First-principles data

We ran the RPA on the volume (on r2SCAN's orbitals) on BaN2Th (space group P63/mmc, No. 194) and found that its V_RPA is 19.55 Å³/atom.